DFT results

crystal	symmetry	system	theory	result
quartz (SiO₂)	P3₂21	under biaxial strain of -1% in the (0001) plane	BKS (force field)	energy relative to the unstrained structure 0.756 meV/atom; mean in-plane normal stress in the tension-positive convention -0.969 GPa
zinc-blende SiGe	F-43m	-0.8% biaxial strain in the (001) plane	LDA	energy relative to the unstrained structure 1.306 meV/atom; mean in-plane normal stress in the tension-positive convention -1.259 GPa
hexagonal NbB₂	-	-2% strain applied along the [112̄0] axis	PET-MAD-S 1.6 (machine-learned potential)	energy relative to the unstrained structure 4.517 meV/atom; tension-positive uniaxial stress -7.689 GPa
Ga2AlAs3	I-4m2	+2.25% uniaxial strain along [100]	PET-MAD-S 1.6 (machine-learned potential)	energy relative to the unstrained structure 3.725 meV/atom; tension-positive uniaxial stress 2.305 GPa
ZnGeN₂	R3̄m	(0001) plane strained biaxially by +2.4%, remaining dimensions unchanged	PET-OMat-S (machine-learned potential)	energy relative to the unstrained structure 17.07 meV/atom; mean in-plane normal stress in the tension-positive convention 10.93 GPa
ordered Ga₀.₅Al₀.₅N	P4/mmm	-3% strain applied along the [001] axis	PET-OMat-S (machine-learned potential)	energy relative to the unstrained structure 6.921 meV/atom; tension-positive uniaxial stress -8.592 GPa
B₂NP	P3m1	+0.8% strain applied along the [11̄00] axis	PET-OMAD-S (machine-learned potential)	energy relative to the unstrained structure 0.653 meV/atom; tension-positive uniaxial stress 2.836 GPa
PbSrHf₂O₆	Pmm2	shear strain of +1.5% between the [010] and [100] directions	GGA-PBE	energy relative to the unstrained structure 0.808 meV/atom; shear component of the stress tensor 1.162 GPa
RbCu₄S₃	P4/mmm	shear strain of +1.8% between the [110] and [001] directions	PET-OMat-S (machine-learned potential)	energy relative to the unstrained structure 0.369 meV/atom; shear component of the stress tensor 0.354 GPa
GaSb	-	under biaxial strain of +1.2% in the (001) plane	PBE+D3	energy relative to the unstrained structure 1.838 meV/atom; mean in-plane normal stress in the tension-positive convention 0.902 GPa
Sr₃ZrHf₂O₉	P4/mmm	under biaxial strain of +3% in the (001) plane	PET-MAD-S 1.6 (machine-learned potential)	energy relative to the unstrained structure 28.18 meV/atom; mean in-plane normal stress in the tension-positive convention 10.12 GPa
rhombohedral Al₄C₃	-	uniaxially strained by +2.25% along [0001], zero transverse strain	LDA	energy relative to the unstrained structure 6.433 meV/atom; tension-positive uniaxial stress 8.072 GPa